SevenNet-l3i5 (machine-learned potential) predicts that Ir2LaSn2 in I4/mmm (remark: doubtful: it relaxed to a cell whose proportions differ from the given one's by over 8%) has a volume of the unit cell (10 atoms) of 227.1 Å³.
PET-MAD-S 1.6 (machine-learned potential) predicts that ordered Ta0.5Nb0.5Ru in P4/mmm (remark: doubtful: it relaxed to a cell whose proportions differ from the given one's by over 8%) has a unit cell volume (4 atoms) of 63.13 Å³.
DFT-r2SCAN predicts that Co2MoNi in Fmmm has a conventional cell volume (Z = 4) of 181.8 Å³.
DFT-PBEsol predicts that HfO9Pb3Zr2 in Cmmm has a cell volume (Z = 2) of 423.8 Å³.
DFT-r2SCAN predicts that LuPt in Pnma has a conventional cell volume of 166.2 Å³ and a number of formula units Z of 4.
PET-MAD-S 1.6 (machine-learned potential) predicts that Se2SnTe2Zr in C2/m has a volume of the unit cell of 364.4 Å³ and a number of formula units Z of 2.
DFT-r2SCAN gives F6RbSnTl in P3m1 a cell volume (9 atoms) of 151.3 Å³ and a volume per atom of 16.81 Å³.
DFT-PBEsol predicts that InN5Sc3Y in R3m has a volume of the unit cell (hexagonal axes, 30 atoms) of 360.9 Å³.